crystal	symmetry	theory	plasmonic quality −ε1/ε2 at 633 nm	sunlight absorbed by an opaque piece [%]	daylight through a 10 nm film [%]	width of hyperbolic range [eV]	mean interband ε2 from 800 to 2500 nm
Sc6Se5S	C2/m	r2SCAN	0.65	48	61	0.00	40